Crystal	Space group	Method	Result
trigonal lanthanum gadolinium oxide (LaGdO3)	P3m1	r2SCAN	volume of the conventional unit cell (5 atoms) 76.42 Å³
trigonal BSCl	P-3m1	optB86b-vdW	unit cell volume 99.96 Å³; number of atoms in the cell 6
monoclinic ZrLi2Na2O4	C2/m	PBEsol	unit cell volume 216.1 Å³; number of atoms in the cell 18; volume per atom 12.01 Å³
monoclinic Ge2SeTe	P2_1/m	rev-vdW-DF2	volume of the unit cell (8 atoms) 204.8 Å³
Mn2Fe2PdNi11	Amm2	PBEsol	unit cell volume 353.0 Å³; number of atoms in the cell 32; volume per atom 11.03 Å³
Y8Zn2In	C2/m	r2SCAN	unit cell volume 614.9 Å³; number of atoms in the cell 22; volume per atom 27.95 Å³
tetragonal AgPdSc2	P4/mmm	r2SCAN	volume of the unit cell 75.60 Å³; number of formula units Z 1
rhombohedral NbLi2AsO6	R-3	r2SCAN+D3(BJ)-ATM	unit cell volume (hexagonal axes, 30 atoms) 284.4 Å³
monoclinic Ge6Se5Te	C2/m	MS2	volume of the unit cell 538.7 Å³; number of atoms in the cell 24
orthorhombic PtRhTa2	Cmmm	r2SCAN	unit cell volume (Z = 2) 126.8 Å³
cubic MoTiNb2	Fm-3m	rSCAN	unit cell volume (Z = 4) 270.0 Å³
tetragonal Li4IClBr2	I-4	SevenNet-l3i5 (machine-learned potential)	unit cell volume 421.1 Å³; number of atoms in the cell 16; volume per atom 26.32 Å³
rhombohedral Ta2AgNaO6	R3	PBE	cell volume (hexagonal axes) 366.4 Å³; number of formula units Z 3
hollandite titania	I4/m	rigid-ion Morse (force field)	conventional cell volume 312.6 Å³; number of atoms in the cell 24
C10H6N4O4	Fmmm	rVV10	conventional cell volume (96 atoms) 918.2 Å³
ZrVF6	Fm-3m	SevenNet-0 (machine-learned potential)	unit-cell volume 569.8 Å³; number of formula units Z 4; volume per atom 17.81 Å³